Calculated properties

Task: estimate the vdW-DF3-opt2 result for SnZnPb2Te4 (P4mm).
Answer: conventional cell volume 251.1 Å³, number of formula units Z 1 and volume per atom 31.39 Å³

Task: estimate the PET-OMat-S (machine-learned potential) result for SnRu2MnSc2 (C2/m).
Answer: conventional cell volume 201.5 Å³ and number of atoms in the cell 12

Task: estimate the GGA-PBE result for rock-salt calcium selenide.
Answer: conventional cell volume (8 atoms) 212.3 Å³

Task: estimate the PET-OMAD-S (machine-learned potential) result for AlB2N3 (Cmc2_1).
Answer: conventional cell volume 172.2 Å³ and number of formula units Z 4

Q: What does rigid-ion Morse (force field) give for magnesium metatitanate perovskite (Pnma)?
A: The conventional cell volume (Z = 4) is 201.6 Å³.

Q: What does r²SCAN give for SrFe2Ge2 (Pmmn)?
A: The conventional cell volume is 187.3 Å³ and the number of atoms in the cell is 10.

Q: What does PBEsol+U give for TlK4CuO2S (P4/mmm)?
A: The conventional cell volume (9 atoms) is 236.2 Å³ and the volume per atom is 26.24 Å³.

Task: estimate the PET-OMat-S (machine-learned potential) result for Sc4InN5 (R-3m).
Answer: conventional cell volume (hexagonal axes) 354.8 Å³ and number of formula units Z 3

Q: What does r2SCAN+rVV10 give for Mg3MoO6 (R-3)?
A: The conventional cell volume (hexagonal axes) is 641.4 Å³ and the number of atoms in the cell is 60.

Task: estimate the PET-OMAD-S (machine-learned potential) result for RhW (P4/mmm).
Answer: conventional cell volume (2 atoms) 28.88 Å³

Task: estimate the r²SCAN result for RuCaBa2Sb3 (P-1).
Answer: conventional cell volume 1847 Å³ and number of atoms in the cell 56

Q: What does optB88-vdW give for WTiSi (P4/nmm)?
A: The conventional cell volume is 95.56 Å³ and the number of formula units Z is 2.

Task: estimate the GGA-PBEsol result for Zr5Ge3 (P63/mcm).
Answer: conventional cell volume (16 atoms) 309.1 Å³

Task: estimate the HSE result for Ga4Al3PAs6 (R3m).
Answer: conventional cell volume (hexagonal axes) 948.2 Å³ and number of atoms in the cell 42

Q: What does GGA-PBE give for wurtzite MgTe (P63mc)?
A: The conventional cell volume is 138.0 Å³, the number of formula units Z is 2 and the volume per atom is 34.49 Å³.

Q: What does r2SCAN+U give for NpNa2RbCl6 (R3)?
A: The conventional cell volume (hexagonal axes, Z = 3) is 897.0 Å³ and the volume per atom is 29.90 Å³.